Calculated properties

PBEsol gives In2Si2O7 (space group Fd-3m, cubic) a unit cell volume of 845.1 Å³, a number of formula units Z of 8 and a volume per atom of 9.603 Å³.

PBEsol predicts that KInGe2O6 (space group C2/c, monoclinic) has a unit cell volume (40 atoms) of 537.1 Å³.

r²SCAN gives BeO (space group Fm-3m) a unit cell volume of 47.36 Å³ and a number of atoms in the cell of 8.

CHGNet 0.3.0 (machine-learned potential) gives Sr2Al2O5 (space group P4/mmm, tetragonal) a unit cell volume (Z = 1) of 110.7 Å³.

HSE06 predicts that Ba5As2OSe (space group P4/mmm) has a unit cell volume (9 atoms) of 310.4 Å³.

PBEsol predicts that Ru3Ag2NiAl2 (space group P4/mmm, tetragonal) has a unit cell volume (Z = 1) of 110.5 Å³.

SevenNet-l3i5 (machine-learned potential) gives Sc7BiO4Se8 (space group I4mm) a unit cell volume of 801.6 Å³ and a number of formula units Z of 2.

PBE predicts that As (space group I4/mmm, tetragonal) has a unit cell volume of 178.6 Å³ and a number of atoms in the cell of 8.

r²SCAN+rVV10 predicts that Zr(HPO4)F2 (space group P2, monoclinic) has a unit cell volume (18 atoms) of 205.2 Å³.

r²SCAN predicts that Ba4NiBiO8 (space group Cmmm, orthorhombic) has a unit cell volume of 448.5 Å³ and a number of atoms in the cell of 28.

r²SCAN predicts that Ba2Cu2Zn3 (space group C2/m) has a unit cell volume of 318.4 Å³ and a number of atoms in the cell of 14.

r²SCAN gives Zr6InPb (space group Fm-3m, cubic) a unit cell volume (32 atoms) of 720.0 Å³.

MACE-MPA-0 (machine-learned potential) gives GeSb2Se4 (space group I-4m2, tetragonal) a unit cell volume (Z = 2) of 371.1 Å³ and a volume per atom of 26.50 Å³.

rSCAN predicts that MgZnTe2 (space group Pmn2_1, orthorhombic) has a unit cell volume of 249.0 Å³ and a number of atoms in the cell of 8.

MACE-MPA-0 (machine-learned potential) gives Cs2PtAs2 (space group Cmcm) a unit cell volume of 723.9 Å³ and a number of formula units Z of 4.

SOGGA gives Heusler NbCo2Al (space group Fm-3m, cubic) a unit cell volume of 203.3 Å³, a number of formula units Z of 4 and a volume per atom of 12.71 Å³.